Formula & Symmetry & Method & Remark & Result \\
\hline
HgZnSe2 & Pmn21 & PBEsol & - & unit cell volume (8 atoms) 202.8 Å³ \\
monoclinic Ge7SSe3Te3 & Cm & PET-OMat-S (machine-learned potential) & - & unit cell volume (Z = 2) 713.3 Å³ \\
hexagonal CaAuAl & P-62m & PET-OMAD-S (machine-learned potential) & - & unit cell volume 187.0 Å³; number of formula units Z 3 \\
cubic MgTi3N & Pm-3m & r2SCAN & - & unit cell volume 72.95 Å³; number of atoms in the cell 5 \\
cubic MgZrCu2 & Fm-3m & r2SCAN & - & unit cell volume (16 atoms) 255.7 Å³ \\
monoclinic Hf5ZrO2 & C2 & PBEsol & - & unit cell volume 268.6 Å³; number of formula units Z 2 \\
trigonal In2AsSb & P3m1 & r2SCAN & - & unit cell volume 381.9 Å³; number of formula units Z 3; volume per atom 31.83 Å³ \\
TlMnF3 & Pm-3m & r2SCAN & not the ground state & unit cell volume (5 atoms) 75.93 Å³ \\
monoclinic K3Nb2AsSe11 & Cc & r2SCAN & - & unit cell volume (68 atoms) 1966 Å³ \\
tetragonal BaCu2AsP & I4mm & rSCAN & - & unit cell volume 201.8 Å³; number of atoms in the cell 10; volume per atom 20.18 Å³ \\
monoclinic HfMo6S14Cl12 & C2/m & r2SCAN+D4 & - & unit cell volume (66 atoms) 1576 Å³ \\
monoclinic Ca2FeIrO6 & P2_1/c & r2SCAN & - & unit cell volume (Z = 2) 226.4 Å³ \\
monoclinic TaIrO4 & C2/m & r2SCAN & - & unit cell volume (Z = 4) 317.0 Å³; volume per atom 13.21 Å³ \\
orthorhombic Ag5Al7 & Pmm2 & r2SCAN & - & unit cell volume 196.6 Å³; number of atoms in the cell 12; volume per atom 16.38 Å³ \\
trigonal Sr3Zn2Ga & P-3m1 & PBEsol & - & unit cell volume 336.1 Å³; number of atoms in the cell 12 \\
rock-salt yttrium(III) nitride & - & PBEsol & - & unit cell volume (8 atoms) 114.4 Å³ \\